Computed values

Calculations on AgZrNS (space group Pmn2₁) with AFQMC on cohesion (against r2SCAN) yield an AFQMC correction to E_coh of 0.12 eV/atom.